| Crystal | Symmetry | Functional | Remark | Volume of the unit cell (12 atoms) [Å³] | Volume per atom [Å³] |
|---|---|---|---|---|---|
| Pt10FeNi | P2/m | PBEsol | not the ground state | 176.3 | 14.69 |